Ir6Zn5Sn intermetallic (Immm, no. 71) / DFT-r2SCAN / wavelength of the reflectance dip 670 nm / reflectance at the dip minimum 43 %
MgSnBr6 (magnesium tin bromide) (R-3, no. 148) / GW (G₀W₀@HSE06) / calculated minimum direct band gap 3.198 eV
NiHf2S4 (nickel hafnium sulfide) (Fd-3m, no. 227) / DFT-r2SCAN / N(EF) 0.21 per eV per atom
HgCdTe2 (Cm) / HSE06 + spin-orbit coupling / Seebeck coefficient S of the undoped material at 300 K along the principal axis of lowest conductivity -614 μV K⁻¹ / Seebeck coefficient S of the undoped material at 600 K along the principal axis of lowest conductivity -311 μV K⁻¹ / Seebeck coefficient S of the undoped material at 900 K along the principal axis of lowest conductivity -208 μV K⁻¹
In2SnS5 (indium tin sulfide) (P1, no. 1) / r2SCAN+rVV10 / m*_DOS (electrons) 0.29 m0 / conduction-band effective DOS at 300 K 3.9e+18 cm^-3 / spacing of the two lowest CBs 1.26 eV / effective hole mass 1.5 m0 / effective hole mass for density of states calculations 2.6 m0 / Nv at 300 K 1e+20 cm^-3
AgCuZnGeTe4 (I-4, no. 82), electrons as charge carriers / r2SCAN + spin-orbit coupling (remark: The undoped crystal's own electrons and holes change the coefficient by 10 μV/K or more up to 10²⁰ per cm³ at 300 K, up to 10²⁰ at 600 K and up to 10²⁰ at 900 K, and the second set's often at heavier doping and lower temperature too. Those values hang on the overlap, and on giving electrons and holes the same relaxation time. r2SCAN can close a real gap. HSE06 gives these bands a gap of 0.19 eV) / 300 K Seebeck coefficient when doped to 1e+18 carriers per cubic centimeter -7 μV K⁻¹ / 300 K Seebeck coefficient when doped to 1e+19 carriers per cubic centimeter -9 μV K⁻¹ / 300 K Seebeck coefficient when doped to 1e+20 carriers per cubic centimeter -30 μV K⁻¹ / 300 K Seebeck coefficient when doped to 1e+21 carriers per cubic centimeter -26 μV K⁻¹
FrVOF3 (Pbam) / r2SCAN+U / net spin moment 0.00 Bohr magnetons per atom
Hf4AlAs (hafnium aluminum arsenide) (I422, no. 97) / DFT-r2SCAN / formation energy -0.68 eV per atom
Ag2HgGeSe3Te (Cm), at 1 GPa / PET-OMAD-S+D3(BJ) (machine-learned potential) / cell volume per atom 24.3 A^3/atom
MgHgSe2 (Pmn21) / r2SCAN and r2SCAN+rVV10 (remark: signs depend on the cell's orientation) / linear electrooptic coefficient r13 (electronic only) 4.27 pm/V / linear electrooptic coefficient r51 (electronic only) 4.71 pm/V / linear electrooptic coefficient r23 (electronic only) -3.88 pm/V / linear electrooptic coefficient r42 (electronic only) -3.92 pm/V / linear electrooptic coefficient r33 (electronic only) -0.41 pm/V
Ga2AlAsSe3 (Cm, no. 8) / DFT-r2SCAN / cell volume per atom 24.5 A^3/atom
La5Sn3C (lanthanum tin carbide) (P63/mcm, no. 193) / DFT-r2SCAN (remark: In frozen waves, with the same functional and other k-points, the mode nearest to the one at 22 cm⁻¹ lies at 34, so that frequency is doubtful) / linear strain along a (%) per 1% increase in volume 0.26 / per cent change in c-axis length for a unit-cell volume change of 1 per cent 0.48
Zr3SbN (Cmcm, no. 63) / DFT-r2SCAN / cell volume per atom 18.2 A^3/atom
LaCO (C2/m, no. 12) / DFT-HSE06 / cell volume per atom 17.2 A^3/atom
Ca2CuN (Cmcm) / DFT-r2SCAN / ε2 at 0.5 eV excluding the intraband (Drude) term 0.76 / ε2 at 0.75 eV excluding the intraband (Drude) term 0.32 / ε2 at 1 eV excluding the intraband (Drude) term 7.1 / ε2 at 1.25 eV excluding the intraband (Drude) term 21 / ε2 at 1.5 eV excluding the intraband (Drude) term 13 / ε2 at 2 eV excluding the intraband (Drude) term 9.5
C10H10Na2O8S2 (P21/c, no. 14) / r2SCAN+rVV10 / energy above the convex hull 147 meV/atom / cohesive energy of the solid 4.83 eV per atom / ρ 1.87 g/cm^3